First-principles data

compound, space group, functional, permittivity at 633 nm (ε1), permittivity at 633 nm (ε2)
tetragonal Ta3Ni4, "I4/mmm, tetragonal", r2SCAN, 16, 24
hexagonal SnTaS2, "P6_3/mmc, hexagonal", r2SCAN, -2.0, 9.4
orthorhombic MoSi, "Pnma, orthorhombic", r2SCAN, 4.6, 24
monoclinic Mg3CuGa3, "C2/m, monoclinic", r2SCAN, -5.3, 22
ScHfZn4, Pmmm, r2SCAN, -5.1, 14
Cr2As, P4/nmm, r2SCAN, 5.5, 12
orthorhombic Pr2Ni7P4, "Pmn2_1, orthorhombic", r2SCAN, 0.39, 16
orthorhombic VCrB, "Pnma, orthorhombic", r2SCAN, 4.3, 28
hexagonal ScPt2Ge, "P6_3/mmc, hexagonal", r2SCAN, 0.73, 12
BaLa2Cu6, P6/mmm, r2SCAN, -8.5, 9.1
MgSn3, P63/mmc, r2SCAN, -42, 29
monoclinic LaAg3Ga3, "P2_1/m, monoclinic", r2SCAN, -4.5, 21